When Zr2InN (P63/mmc) is calculated with r2SCAN, the median phonon energy weighted by contribution to the resistivity at 77 K is 15 meV.
We ran r2SCAN with spin–orbit coupling on n-type conduction in AgCd$_2$InSe$_4$ (I-42m, No. 121) (remark: The undoped crystal's own electrons and holes change the coefficient by 10 μV/K or more up to 10¹⁸ per cm³ at 900 K, and the second set's often at heavier doping and lower temperature too. Those values hang on the gap, and on giving electrons and holes the same relaxation time. r2SCAN usually makes a gap too narrow. HSE06 gives these bands a gap of 1.13 eV) and found that its largest ratio of power factor to scattering time at 300 K is 1.1 ×10¹⁰ W/(m K² s), its largest ratio of power factor to scattering time at 600 K is 3.0 ×10¹⁰ W/(m K² s) and its largest ratio of power factor to scattering time at 900 K is 5.6 ×10¹⁰ W/(m K² s).
When Y$_2$Cu$_2$O$_2$TeSe (P4mm, No. 99) is calculated with r2SCAN, the stiffness matrix element C$_{11}$ is 181 GPa, the stiffness matrix element C$_{12}$ is 46.9 GPa, the stiffness matrix element C$_{13}$ is 55.9 GPa, the stiffness matrix element C$_{33}$ is 113 GPa, the stiffness matrix element C$_{44}$ is 22.3 GPa and the stiffness matrix element C$_{66}$ is 44.0 GPa.
When the BaCa$_2$Te$_3$ (10-11) surface (P-3m1, No. 164) (a half layer of Ba termination above Te, from the bulk band edges) is calculated with r2SCAN+rVV10, the surface electron affinity χ is 2.4 eV.
We ran HSE06 on CoMnRuO6 (P42nm) and found that its size of the largest magnetic moment inside any manganese atomic sphere is 2.59 μ_B and its size of the largest magnetic moment inside any ruthenium atomic sphere is 0.53 μ_B.
When Ti2NbVO8 (Pmmm) is calculated with PBEsol, the V/N is 11 Å³/atom.
When C20H16Cl6N4O4 (P-1) is calculated with HSE06, the computed direct band gap is 1.51 eV and the computed E$_g$ (with SOC) is 1.51 eV.
We ran r2SCAN+rVV10 on InTe$_2$ (Cmcm, No. 63) and found that its real relative permittivity (n² − k²) at 633 nm is 9.8 and its ε″(633 nm) is 21.
We ran r2SCAN on YZrSiS2 (P4/nmm) and found that its ΔE$_f$ is -1.7 eV atom⁻¹.
When ordered BaO$_4$I$_{0.5}$Br$_{1.5}$ (C2, No. 5) is calculated with SevenNet-l3i5 (machine-learned potential), the V/N is 23 Å³/atom.
We ran HSE06 on ScGaAl (Pmma, No. 51) and found that its softest optical mode frequency at q = 0 (negative if unstable) is 73.01 1/cm.
We ran r2SCAN on Rb2KScF6 (P21/c) and found that its EFG tensor eigenvalue V$_{zz}$ for Rb is -2.14 ×10²¹ V/m², its EFG asymmetry parameter η at the Rb site is 0.65, its magnitude of C$_Q$(Rb) is 6.92 MHz, its position of the highest-frequency peak in the rubidium NQR spectrum is 3.69 MHz, its EFG tensor eigenvalue V$_{zz}$ for K is 0.29 ×10²¹ V/m² and its EFG asymmetry parameter η at the K site is 0.28.
We ran r2SCAN+D3(BJ)-ATM on ordered LaCuAl$_{0.5}$Ga$_{2.5}$ (Amm2, No. 38) and found that its N(E) within ~0.2 eV of E$_F$ is 0.327 states/eV per atom.
When Li4ZnReO6 (C2) is calculated with r2SCAN, the average partial charge on lithium by Bader partitioning is 0.90 e, the average partial charge on zinc by Bader partitioning is 1.34 e, the average partial charge on rhenium by Bader partitioning is 2.81 e and the average partial charge on oxygen by Bader partitioning is -1.30 e.
We ran r2SCAN on RaCd$_2$Sb$_2$ (P-3m1, No. 164) and found that its lattice parameter a is 4.850 Å and its lattice parameter c is 8.360 Å.
When Hf2CrZn (P4/mmm) is calculated with r2SCAN, the magnetic moment per atom is 0.4 μ_B/atom.
When Ni$_2$AlSi$_2$ (P-3m1, No. 164) is calculated with r2SCAN, the N(E) within ~0.2 eV of E$_F$ is 0.244 states/eV per atom.
We ran r2SCAN on the Pd$_2$ZrGa (111) surface (Fm-3m, No. 225) (Pd termination above Zr) and found that its electron work function is 4.2 eV.
When Ti$_5$TaFe$_6$ (Cmmm, No. 65) is calculated with r2SCAN, the shortest Ti–Fe bond length is 2.56 Å and the shortest Ta–Fe bond length is 2.58 Å.
We ran r2SCAN+D3(BJ) on an atomically thin sheet of HfZrVS$_6$ (P312, No. 149) (layer count 2) and found that its cleavage energy E$_{cl}$ is 0.3 J/m².
We ran PET-OMat-S (machine-learned potential) on Y$_2$Ir$_2$Li (Immm, No. 71) and found that its softest optical mode frequency at q = 0 (negative if unstable) is 84.28 1/cm.
We ran r2SCAN+rVV10 on Ho$_5$PdBi$_2$ (Pnma, No. 62) and found that its Ho 5d partial density of states at the Fermi level per eV per Ho atom is 0.67, its Pd 4d partial density of states at the Fermi level per eV per Pd atom is 0.12, its Bi 6s partial density of states at the Fermi level per eV per Bi atom is 0.008 and its Bi 6p partial density of states at the Fermi level per eV per Bi atom is 0.079.
We ran G0W0@r2SCAN (with r2SCAN's spin-orbit coupling added) on orthorhombic LaInO$_3$ and found that its computed G0W0+SOC direct band gap is 4.70 eV and its lowest direct bandgap relative to the fundamental bandgap (one-shot GW with spin-orbit interaction) is 0.00 eV.
When PbO$_2$ (P4$_2$/nmc, No. 137) is calculated with r2SCAN, the E$_{compound}$ − E$_{competing}$ phases is 53 meV/atom and the electronic density of states at the Fermi level N(E$_F$) is 0.02 per eV per atom.